Simulation summary

We ran DFT-r2SCAN on ScCuIn2 (space group #63) and found that its bulk elastic modulus is 85 GPa.
We ran DFT-r2SCAN on the (001) surface of KNa2P3O9 (space group P-1) (ending in O over 2 O) and found that its directionally averaged tensile surface stress is 0.3 N/m.
When Rb3Pu2TiSe6 (space group #12) is calculated with r²SCAN+rVV10, the abs(m_spin) on Pu (SOC) is 4.64 μB, the abs(m_spin) on Ti (SOC) is 0.93 μB and the net μ_spin (SOC) is 10.70 μB per formula unit.
When Br substituting for I (Br_I) (site 3 of 3) in NbOI3 (space group #5) (doped with 8.33% bromine) is calculated with GW (G0W0 from r²SCAN) (remark: doubtful: differences from other cells or methods may come from unequal k-meshes, smearings or other settings), the calculated largest eigenvalue gap in the neighborhood of the Fermi level is 2.129 eV and the calculated energy gap between occupied and unoccupied states is 2.129 eV.
We ran DFT-HSE06 on Zn3Si2O7 (space group #20) (temperature: 300) and found that its HSE06 BTE lattice thermal conductivity κ_L in the best-conducting direction at 300 K is 13.44 W/m-K, its average isotopically pure lattice thermal conductivity at 300 K (BTE, HSE06) is 12.36 W/m-K, its 4-phonon scattering normalised by total scattering for heat-transporting modes at 300 K (phonon Boltzmann equation, HSE06 hybrid DFT) is 7.3 %, its Λ_50 at 300 K (phonon BTE, HSE06) is 111.4 nm, its κ_L along a at 300 K (HSE06, BTE) is 12.07 W/m-K and its HSE06-BTE κ_l ∥ b at 300 K is 10.60 W/m-K.
When electrons in ZnSnAsP (space group #9) is calculated with HSE06 + spin-orbit coupling, the maximum PF/τ at 300 K is 11 ×10¹⁰ W/(m K² s), the maximum PF/τ at 600 K is 38 ×10¹⁰ W/(m K² s) and the maximum PF/τ at 900 K is 78 ×10¹⁰ W/(m K² s).
When MgPt (space group #123) (spin-orbit: if heavy) is calculated with the bands' velocities (r²SCAN, with PBEsol's spin-orbit correction), the bare plasma frequency from the r2SCAN functional, after any correction for spin-orbit effects is 6.89 eV.
When Pm-3m PdCu3(111) on P63mc BeO(10-10) is calculated with r²SCAN+rVV10 with HSE06 band edges (remark: this method failed a lab check: a barrier's change between two metals on one substrate), the barrier height Φ_Bn is 5.22 eV and the barrier height Φ_Bp is 4.38 eV.
When Rb4MgP2 (space group #166) (same cell size and shape as Rb4CdP2) is calculated with r²SCAN+SOC, the calculated direct gap E_g,dir is 0.911 eV.
When the Mg(0001)/B-terminated Ta2B(001) (CuAl2 structure) interface is calculated with r²SCAN+rVV10, the work of separation W_sep is 2.45 J/m^2, the work of adhesion (limited to the metal's work of cohesion) is 1.33 J/m^2, the Young contact angle θ_Y is 0 ° and the metal–substrate distance is 1.68 Å.
We ran DFT-HSE06 on LuAlH4F2 (space group I4/mmm) and found that its calculated direct gap E_g,dir is 4.862 eV.
When NbVMo3 (space group #63) is calculated with DFT-r2SCAN, the 44 component of the elastic stiffness tensor in Voigt notation is 62.4 GPa, the 55 component of the elastic stiffness tensor in Voigt notation is 138 GPa and the 66 component of the elastic stiffness tensor in Voigt notation is 65.4 GPa.
We ran r²SCAN+rVV10 on CaPbCdBr6 (space group #163) and found that its E_form is -1.43 eV atom⁻¹.
We ran r²SCAN+rVV10 on PdBi2 (space group #225) and found that its lightness in the CIE L*a*b* color space is 84, its redness (a*) is -1, its b* is -4 and its chroma C* is 5.
When Cs3Cr2SnCl9 (space group #5) is calculated with r²SCAN+U+rVV10, the total magnetic moment per atom is 0.53 μ_B/atom.
We ran DFT-r2SCAN on LiSmSn2 (space group #63) and found that its V_zz at the Li nucleus is 0.05 ×10²¹ V/m², its EFG asymmetry (Li) is 0.18, its magnitude of C_Q(Li) is 0.044 MHz and its highest nuclear quadrupole resonance frequency of lithium is 0.022 MHz.